DFT results

Within r2SCAN, AgBS2 (space group #4) is found to have a position of the strongest Raman peak of 911 1/cm, an area % of the strongest Raman peak of 18, a scattering efficiency of the strongest Raman line of 660 ×10⁻⁹ per cm per sr, a Raman scattering efficiency dS/dΩ summed over all modes of 3800 ×10⁻⁹ per cm per sr and an average electronic dielectric constant of 6.06.